GaSrSiH [P3m1, No. 156], biaxial ε∥ = -2%, (0001) plane by PBE0@PBE → calculated E_gap 1.56 eV